Calculated properties

YAg(SO4)2 in R-3; r2SCAN meta-GGA; ab-plane effective electron mass: 0.67 m_e; electron effective mass along c: 1.0 m_e
alpha-Al2O3 in R-3c, Ca on Al's site next to a vacancy of O; HSE06 hybrid DFT (remark: shallow levels aren't counted); highest stable q: 2 e; lowest stable net charge: -1 e
Ni4Pt4Cu in I4/mmm, +3% biaxial strain in the (110) plane; MACE-MPA-0 (machine-learned potential); ΔE vs. the undeformed cell: 12.90 meV/atom; mean in-plane stress σ∥ (positive = tensile): 4.699 GPa
CaAg4Zn8 in I4/mmm; r2SCAN meta-GGA; elastic constant C11: 143 GPa; elastic constant C12: 51.4 GPa; elastic constant C13: 58.9 GPa; elastic constant C33: 124 GPa; elastic constant C44: 19.3 GPa; elastic constant C66: 11.9 GPa